Simulation summary

r2SCAN+rVV10 run on Hg2GePo4 (I-4) finished: wavelength of the reflectance dip = 420 nm, R at the reflectance dip = 39 %
GW (G0W0 from HSE06) run on Sn2Te5 (No. 12) finished: calculated lowest direct bandgap = 0.85 eV, quasiparticle renormalization factor Z at the VBM = 0.77, QP weight at the CBM = 0.76, calculated band gap in the presence of spin-orbit coupling = 0.41 eV, calculated lowest direct energy gap with spin–orbit effects = 0.83 eV
DFT-r2SCAN run on Ti2CSb (No. 194) finished: net spin moment = 0.00 μB/atom
r2SCAN+rVV10 with HSE06 band edges run on HfSiO4(110) (I41/amd)/CaTe(100) (Fm-3m) heterointerface finished: valence band lineup (HfSiO4 measured from CaTe) = -4.51 eV, conduction band lineup (HfSiO4 measured from CaTe) = 0.75 eV
DFT-r2SCAN run on ordered K1.5Na0.5ThO3 (No. 15), for T = 300 K finished: median MFP of heat-carrying phonons = 16 nm, median group velocity of heat-carrying phonons = 2.3 km s⁻¹, median τph (heat carriers) = 6.3 ps
r2SCAN+rVV10 run on ordered BaTe0.5Se0.5 (No. 166) finished: energy separation ΔE to the next valence band = 0.00 eV
DFT-HSE06 run on ordered CuHg0.5Zn1.5AlTe4 (No. 5) finished: calculated electronic band gap = 1.78 eV
DFT-PBEsol run on ordered TiGe0.5Si1.5 (No. 51) finished: G-modulus = 106 GPa, Young's modulus E = 253 GPa
r2SCAN+rVV10 run on Cu2HgSnTe2Se2 (No. 5), for T = 300 K finished: third-order force as a percentage of the second-order force for classical thermal displacements = 24, 4ph percentage of the scattering rate of heat-carrying modes = 25, coherences' conductivity κC as a percentage of total lattice thermal conductivity = 4
r2SCAN+D3(BJ) run on C2H3AgClN (No. 11), at p = 6 GPa finished: maximum distance from Cl to its first-shell neighbors = 2.433 Å, volumetric strain = -19.25 %
r2SCAN+rVV10 run on Ba4In2Te2Se5 (No. 127) finished: stiffness matrix element C11 = 53.3 GPa, stiffness matrix element C12 = 24.5 GPa, stiffness matrix element C13 = 19.9 GPa, stiffness matrix element C33 = 70.2 GPa, stiffness matrix element C44 = 15.8 GPa, stiffness matrix element C66 = 22.6 GPa
r2SCAN+rVV10 run on R-3c AlF3(0001) on R-3c TeO3(0001), fit 3 finished: ideal work of separation (W_sep) = 2.93 J m-2, shortest nearest-neighbour distance across the interface = 1.78 Å, interface dipole Δ = 1.22 eV